formula, space group, case, method, remark, result, experiment
MnO2, Fd-3m, -, GGA-PBE, -, volumetric mass density 4.36 g/cm³; energy relative to the most stable decomposition products 49 meV atom⁻¹; cohesive energy of the solid 5.01 eV/atom, "MnO2 (phase not stated): cohesive energy = 4.5 eV per atom; MnO2 (β, P42/mnm): density = 5.03 g/cm³"
CoICl, "I212121, orthorhombic", -, a study of an altermagnet's splitting in HSE06 (with r²SCAN+U+rVV10's k-mesh correction), -, average altermagnetic splitting ⟨ΔE⟩ from HSE06 0.077 eV, -
hexagonal Li3Sb, P63/mmc, -, GGA-PBEsol, -, electron effective mass m* 0.27 m_0, -
Ag2AlBS4, "Pc, monoclinic", -, HSE, -, computed minimum direct band gap 3.49 eV, -
CrIBr2, C2/m, -, r²SCAN+rVV10, -, heat of formation -0.93 eV/atom, "CrIBr2 (phase not stated): formation enthalpy = -79 kcal/mol, or -0.856 eV/atom (298 K)"
NbFeGe, "P-62m, hexagonal", -, GGA-PBE, -, net magnetization 0.00 Bohr magnetons per atom, -
hcp elemental magnesium, -, biaxially strained by +3% in the (0001) plane, r²SCAN, -, basal-plane ρλ 10.91 10⁻¹⁶ Ω m²; c-axis resistivity scaling figure of merit (ρ_0λ) 10.93 10⁻¹⁶ Ω m²; average in-plane stress (tensile positive) 2.055 GPa, -
K2TlVS4, "I-42m, tetragonal", start: HSE06, GW (G0W0@HSE06), -, computed band-gap energy 3.14 eV, -
K3NbSe4, P-421c, -, GGA-PBE, -, computed minimum direct band gap 1.76 eV, -
Ge3SSe2, "Immm, orthorhombic", -, PET-MAD-S 1.6 (machine-learned potential), without LO-TO splitting, highest phonon wavenumber at q = 0 (without LO–TO splitting) 174 cm⁻¹, -
LiMn4GaAs4, I-42m, -, r²SCAN+rVV10, -, largest site-resolved magnetic moment 3.92 μB; magnetic polarization J 0.00 T; energy change from FM to the most stable non-FM ordering -451 meV per magnetic atom, -
Ag2MgF6, "P21/c, monoclinic", -, r²SCAN, -, volumetric mass density 4.87 g/cm³; cohesive energy of the solid 3.52 eV/atom, -
CdI2-type platinum(IV) selenide, -, "2D sheet, 3L", PBE+D3(BJ), -, cleavage energy E_cl 0.73 J m-2, -
KCu3Te2, "C2/m, monoclinic", -, "r²SCAN+rVV10 with independent particles and HSE06's gap, at long wavelengths", -, Δn(ω→0) in the IPA 0.085; independent-particle refractive index in the long-wavelength limit 2.97, -
Cd2ZnTe3, "I-4m2, tetragonal", under 3 GPa pressure, HSE06@PBE, -, computed lowest direct bandgap 1.850 eV, -
TlDyP2Se6, "P21, monoclinic", -, r²SCAN+rVV10, -, volumetric mass density 5.81 g/cm³; energy relative to the most stable decomposition products -44 meV atom⁻¹, -